Computed values

| Crystal | Space group | Case | Functional | Remark | Result | measured |
|---|---|---|---|---|---|---|
| BaSrZnIn | F-43m | - | DFT-r2SCAN | - | unscreened Drude ħω_p 4.11 eV; position of the lowest plasmon resonance 9.11 eV; negative of the ratio of the real to the imaginary part of the permittivity at 633 nm 0.37; solar absorptance of an opaque sample 38 %; visible light transmission (VLT) through a 10 nm film 30 %; average interband ε₂ between 800 and 2500 nm 28 | - |
| alpha-bismuth(III) oxide | - | -2% uniaxial strain along [100] | DFT-r2SCAN | - | direction-averaged hole mass m_h (harmonic mean) 1.185 m_e; energy difference ΔE with respect to the unstrained lattice 1.370 meV per atom; longitudinal stress in uniaxial tension (+) or compression (−) -1.293 GPa | - |
| Fr4I3Cl | Cmmm | - | r2SCAN shifted to the HSE06 gap+SOC | - | a-axis refractive index at 589 nm 1.75; real part of the refractive index for E ∥ b at 589 nm 1.74; c-axis refractive index at 589 nm 1.74 | - |
| Cr2O2BrF | Pmm2 | - | r2SCAN+U+rVV10 | - | enthalpy of formation -2.14 eV per atom | - |
| Zr2O(AsO4)2 | C2/m | - | DFT-r2SCAN | - | m*_h,b 1.9 m_e; hole mass 19° off the a-axis 8.3 m_e; effective hole mass along a direction tilted 19° from the normal to the a–b plane 15 m_e | - |
| Ti3Mo2Si3C8 | P3m1 | - | DFT-r2SCAN | - | average DOS within approximately ±0.4 eV of the Fermi level 0.324 states/eV per atom | - |
| Si(110)/Ge(110) heterojunction, lattice match 3 | - | - | r2SCAN+rVV10 with HSE06 band edges | this method missed its lab check | conduction band offset E_c(Si) − E_c(Ge) -0.52 eV | the interface of Si with Ge: conduction band offset = 0.15 eV (in size, electron affinity difference from n-n heterojunction barriers, current density) |
| NaZn2GaCl6 | C2/c | - | r2SCAN+SOC | - | valence-band spin-splitting energy 0.00 meV; valence-band spin-splitting constant 0.00 eV Å; conduction-electron spin splitting 0.00 meV; SOC-induced spin-splitting parameter α (conduction band) 0.00 eV Å | - |
| TiN(100) on BaZnF4(010) | - | - | r2SCAN+rVV10 | - | smallest cross-interface atomic separation 2.22 Å; interfacial dipole energy 0.529 eV | - |
| Nb3Zn3N | Fd-3m | (100) surface | DFT-r2SCAN | - | workfunction 3.37 eV | - |
| Ga2V3O8 | C2/c | - | r2SCAN+U | - | F_vib(50 K) 74 meV per atom; F_vib(100 K) 73 meV per atom; F_vib(200 K) 66 meV per atom; F_vib(298 K) 53 meV per atom; F_vib(600 K) -22 meV per atom; F_vib(1000 K) -177 meV per atom | - |
| Ga2AlCrS6 | C2/c | - | DFT-r2SCAN | - | modulus of rigidity 47.1 GPa; Young's modulus of elasticity 119 GPa; Poisson ratio 0.27; theoretical density 3.61 g/cm3; bulk modulus B 84.4 GPa; Ranganathan–Ostoja-Starzewski anisotropy index 0.43 | - |
| InGaZnO4 | P2/m | Li on Zn's site next to a vacancy of In, an ordered alloy | DFT-HSE06 | Li_Zn–v_In(-4) may not be converged; Li_Zn–v_In can rearrange into a lower defect | binding energy of the complex (energy cost of separating the pair) for n-type limit, E_F = E_c -1.05 eV | - |
| BaSr | Fd-3m | (111)-oriented surface, 11.0 Å film | r2SCAN+SOC | - | average DOS within approximately ±0.2 eV of the Fermi level 1.630 states/eV per atom | - |
| Zn5Sb2Te4 | P4_2/mnm | - | r2SCAN+rVV10 | - | magnetization M 0.00 μB/atom | - |
| Mg3NbN3F | Pmmm | - | DFT-r2SCAN | - | modulus of rigidity 120 GPa; Young's modulus of elasticity 293 GPa | - |